Ba₃Cu₂Si₄ [C2/m] by DFT-r2SCAN => electronic density of states at the Fermi level N(E_F) 0.64 per eV per atom
Ga₂S₃ [Cm], [001] axis strained by +1.6%, remaining dimensions unchanged by DFT-r2SCAN (remark: doubtful) => hole conductivity effective mass (directional harmonic mean) 1.120 m_e
KTl₂F₈ [C2/m] by DFT-r2SCAN => effective electron mass at 3° to the c direction 2.1 m_e, m_e* (3° from a*) 18 m_e, electron effective mass m_e* along the b direction 22 m_e
LaAu₄Sn₁₂ [Im3̄] by DFT-r2SCAN => total DOS at the Fermi energy calculated with SOC 0.32 per eV per atom
SrAg₂SnSe₂S₂ [C2] by DFT-HSE06 => optical permittivity ε_opt 6.46, refr. index 2.54, optical anisotropy Δn 0.299, R (below E_g) 0.190, high-frequency polarizability α_∞ 30.8 Å³ per formula unit
LaSc3(BO3)4 [C2/c], (11-1) surface, ending in O over 2 O by DFT-r2SCAN => surface formation energy 0.9 J/m2
Ca₃Cu₂Al₇ [R3̄m] by DFT-r2SCAN => ρλ figure of merit along the worst transport axis 24.8 ×10⁻¹⁶ Ω m²
Rb2SbB3O8 [P21/c], O vacancy, site 4e at 0.05 0.65 0.71, in the growth that favours it most by r2SCAN with HSE06 band edges (remark: further charges may be stable) => ΔH_f (E_F = E_VBM + E_g/2) 1.10 eV